r2SCAN meta-GGA run on AgS₆Ti₃ (space group R3̄) finished: distance to the convex hull = 1 meV/atom, crystal binding energy relative to isolated atoms = 4.82 eV atom⁻¹, DOS at the Fermi level = 0.42 per eV per atom, γ_band = 9.8 mJ/(mol K²), density = 3.76 g/cc
r2SCAN meta-GGA run on Ba₃In₉Pt₂ (space group Immm) finished: distance to the convex hull = 92 meV/atom, crystal binding energy relative to isolated atoms = 3.36 eV atom⁻¹, DOS at the Fermi level = 0.49 per eV per atom, γ_band = 16.2 mJ/(mol K²), density = 7.89 g/cc, formation energy with SOC = -0.566 eV atom⁻¹
r2SCAN meta-GGA run on MgPdP (space group P21/m) finished: distance to the convex hull = 53 meV/atom, crystal binding energy relative to isolated atoms = 3.72 eV atom⁻¹, DOS at the Fermi level = 0.42 per eV per atom, γ_band = 2.97 mJ/(mol K²), density = 5.71 g/cc
r2SCAN meta-GGA run on NiSr₂Zn₃ (space group Pmm2) finished: distance to the convex hull = 59 meV/atom, crystal binding energy relative to isolated atoms = 2.28 eV atom⁻¹, DOS at the Fermi level = 0.56 per eV per atom, γ_band = 7.92 mJ/(mol K²), density = 5.00 g/cc
r2SCAN meta-GGA run on Hf2TaMn3 (space group P63/mmc) finished: distance to the convex hull = 12 meV/atom, crystal binding energy relative to isolated atoms = 5.19 eV atom⁻¹, DOS at the Fermi level = 0.75 per eV per atom, γ_band = 10.56 mJ/(mol K²), density = 11.67 g/cc, formation energy with SOC = -0.140 eV atom⁻¹
r2SCAN+rVV10 run on CuGeTe4 (space group C2/m) finished: distance to the convex hull = 98 meV/atom, crystal binding energy relative to isolated atoms = 3.00 eV atom⁻¹, DOS at the Fermi level = 0.55 per eV per atom, γ_band = 7.74 mJ/(mol K²), density = 7.12 g/cc, formation energy with SOC = 0.029 eV atom⁻¹
r2SCAN meta-GGA run on MnS₆Zr₃ (space group Cmc2₁) finished: distance to the convex hull = 97 meV/atom, crystal binding energy relative to isolated atoms = 5.40 eV atom⁻¹, DOS at the Fermi level = 0.33 per eV per atom, γ_band = 7.7 mJ/(mol K²), density = 4.41 g/cc
r2SCAN+U run on Ni₂O₈Rh₃ (space group C2/m) finished: distance to the convex hull = 124 meV/atom, DOS at the Fermi level = 0.40 per eV per atom, γ_band = 12.3 mJ/(mol K²), density = 6.51 g/cc
r2SCAN meta-GGA run on Al₃IrLa (space group I4mm) finished: distance to the convex hull = 94 meV/atom, crystal binding energy relative to isolated atoms = 5.11 eV atom⁻¹, DOS at the Fermi level = 0.56 per eV per atom, γ_band = 6.60 mJ/(mol K²), density = 6.76 g/cc, formation energy with SOC = -0.746 eV atom⁻¹
r2SCAN meta-GGA run on Sr5Ga9 (space group Cmcm) finished: distance to the convex hull = 38 meV/atom, crystal binding energy relative to isolated atoms = 3.02 eV atom⁻¹, DOS at the Fermi level = 0.23 per eV per atom, γ_band = 7.4 mJ/(mol K²), density = 5.18 g/cc
r2SCAN meta-GGA run on PdSc₃ (space group Immm) finished: distance to the convex hull = 57 meV/atom, crystal binding energy relative to isolated atoms = 4.49 eV atom⁻¹, DOS at the Fermi level = 1.09 per eV per atom, γ_band = 10.28 mJ/(mol K²), density = 4.75 g/cc
r2SCAN meta-GGA run on Ce3ThPu2N6 (space group C2/m) finished: distance to the convex hull = 17 meV/atom, crystal binding energy relative to isolated atoms = 6.09 eV atom⁻¹, DOS at the Fermi level = 0.72 per eV per atom, γ_band = 20.3 mJ/(mol K²), density = 10.44 g/cc, formation energy with SOC = -1.673 eV atom⁻¹
r2SCAN+rVV10 run on Nb3Te4S2 (space group C2/m) finished: distance to the convex hull = 58 meV/atom, crystal binding energy relative to isolated atoms = 4.81 eV atom⁻¹, DOS at the Fermi level = 0.30 per eV per atom, γ_band = 6.39 mJ/(mol K²), density = 6.35 g/cc, formation energy with SOC = -0.760 eV atom⁻¹
r2SCAN meta-GGA run on La₂Ni₃Zn₂ (space group C2/m) finished: distance to the convex hull = 73 meV/atom, crystal binding energy relative to isolated atoms = 3.83 eV atom⁻¹, DOS at the Fermi level = 0.59 per eV per atom, γ_band = 9.80 mJ/(mol K²), density = 7.61 g/cc
r2SCAN meta-GGA run on CoKP₂Ru (space group I4̄m2) finished: distance to the convex hull = 0.0 meV/atom, crystal binding energy relative to isolated atoms = 4.40 eV atom⁻¹, DOS at the Fermi level = 0.32 per eV per atom, γ_band = 3.80 mJ/(mol K²), density = 4.56 g/cc
r2SCAN meta-GGA run on AgBaCu (space group P6̄m2) finished: distance to the convex hull = 54 meV/atom, crystal binding energy relative to isolated atoms = 3.06 eV atom⁻¹, DOS at the Fermi level = 0.38 per eV per atom, γ_band = 2.67 mJ/(mol K²), density = 6.26 g/cc
r2SCAN meta-GGA run on AgMg₃Y₃Zn₂ (space group P6̄2m) finished: distance to the convex hull = 0.0 meV/atom, crystal binding energy relative to isolated atoms = 2.90 eV atom⁻¹, DOS at the Fermi level = 0.78 per eV per atom, γ_band = 16.47 mJ/(mol K²), density = 4.65 g/cc
r2SCAN+rVV10 run on RbTe6 (space group C2/c) finished: distance to the convex hull = 8 meV/atom, crystal binding energy relative to isolated atoms = 2.58 eV atom⁻¹, DOS at the Fermi level = 0.13 per eV per atom, γ_band = 2.17 mJ/(mol K²), density = 5.64 g/cc, formation energy with SOC = -0.313 eV atom⁻¹
r2SCAN meta-GGA run on RhRuTi₂ (space group P4/mmm) finished: distance to the convex hull = 15 meV/atom, crystal binding energy relative to isolated atoms = 6.09 eV atom⁻¹, DOS at the Fermi level = 0.77 per eV per atom, γ_band = 7.24 mJ/(mol K²), density = 8.55 g/cc
r2SCAN meta-GGA run on Mg₂Pd₃Zn₃ (space group Pmmm) finished: distance to the convex hull = 55 meV/atom, crystal binding energy relative to isolated atoms = 3.03 eV atom⁻¹, DOS at the Fermi level = 0.32 per eV per atom, γ_band = 6.08 mJ/(mol K²), density = 7.86 g/cc
r2SCAN meta-GGA run on CuAl (space group P6/mmm) finished: distance to the convex hull = 73 meV/atom, crystal binding energy relative to isolated atoms = 3.91 eV atom⁻¹, DOS at the Fermi level = 0.30 per eV per atom, γ_band = 1.44 mJ/(mol K²), density = 5.05 g/cc; vs measured: CuAl (body-centered orthorhombic): density 5.13 g/cm³
r2SCAN meta-GGA run on MnZnGa2 (space group P4/mmm) finished: distance to the convex hull = 18 meV/atom, crystal binding energy relative to isolated atoms = 2.72 eV atom⁻¹, DOS at the Fermi level = 0.22 per eV per atom, γ_band = 2.04 mJ/(mol K²), density = 7.33 g/cc
r2SCAN meta-GGA run on PdSr (space group Pnma) finished: distance to the convex hull = 8 meV/atom, crystal binding energy relative to isolated atoms = 3.54 eV atom⁻¹, DOS at the Fermi level = 0.17 per eV per atom, γ_band = 0.78 mJ/(mol K²), density = 5.93 g/cc
r2SCAN+U run on LaO₂₈W₉ (space group P6mm) finished: distance to the convex hull = 62 meV/atom, DOS at the Fermi level = 0.13 per eV per atom, γ_band = 11.8 mJ/(mol K²), density = 6.60 g/cc, electronic density of states N(E_F) with SO coupling = 0.15 per eV per atom
r2SCAN+rVV10 run on BaBrSb (space group P2₁/m) finished: distance to the convex hull = 0.0 meV/atom, crystal binding energy relative to isolated atoms = 3.93 eV atom⁻¹, DOS at the Fermi level = 0.005 per eV per atom, γ_band = 0.036 mJ/(mol K²), density = 5.55 g/cc, formation energy with SOC = -1.762 eV atom⁻¹
r2SCAN meta-GGA run on Co₅SnY₁₂ (space group Immm) finished: distance to the convex hull = 0.0 meV/atom, crystal binding energy relative to isolated atoms = 4.45 eV atom⁻¹, DOS at the Fermi level = 0.49 per eV per atom, γ_band = 20.7 mJ/(mol K²), density = 5.50 g/cc, formation energy with SOC = -0.206 eV atom⁻¹
r2SCAN meta-GGA run on La3Fe2Ge2N3 (space group I4/mmm) finished: distance to the convex hull = 0.0 meV/atom, crystal binding energy relative to isolated atoms = 5.29 eV atom⁻¹, DOS at the Fermi level = 0.28 per eV per atom, γ_band = 6.5 mJ/(mol K²), density = 7.05 g/cc
r2SCAN meta-GGA run on V2IrC (space group P63/mmc) finished: distance to the convex hull = 10 meV/atom, crystal binding energy relative to isolated atoms = 6.64 eV atom⁻¹, DOS at the Fermi level = 0.62 per eV per atom, γ_band = 5.84 mJ/(mol K²), density = 11.16 g/cc, formation energy with SOC = -0.623 eV atom⁻¹
r2SCAN meta-GGA run on Pd6Au5Zn (space group Cmmm) finished: distance to the convex hull = 18 meV/atom, crystal binding energy relative to isolated atoms = 3.79 eV atom⁻¹, DOS at the Fermi level = 0.30 per eV per atom, γ_band = 8.5 mJ/(mol K²), density = 14.66 g/cc, formation energy with SOC = -0.193 eV atom⁻¹
r2SCAN meta-GGA run on AgHf₄S₈ (space group R3̄m) finished: distance to the convex hull = 74 meV/atom, crystal binding energy relative to isolated atoms = 5.59 eV atom⁻¹, DOS at the Fermi level = 0.36 per eV per atom, γ_band = 11.2 mJ/(mol K²), density = 6.01 g/cc, formation energy with SOC = -1.588 eV atom⁻¹
r2SCAN meta-GGA run on IrRh₃ (space group P4/mmm) finished: distance to the convex hull = 9 meV/atom, crystal binding energy relative to isolated atoms = 5.87 eV atom⁻¹, DOS at the Fermi level = 1.14 per eV per atom, γ_band = 10.76 mJ/(mol K²), density = 15.03 g/cc, formation energy with SOC = -0.018 eV atom⁻¹
r2SCAN meta-GGA run on N₂SU₂ (space group P3̄m1) finished: distance to the convex hull = 0.0 meV/atom, crystal binding energy relative to isolated atoms = 6.58 eV atom⁻¹, DOS at the Fermi level = 0.81 per eV per atom, γ_band = 9.50 mJ/(mol K²), density = 10.49 g/cc, formation energy with SOC = -1.926 eV atom⁻¹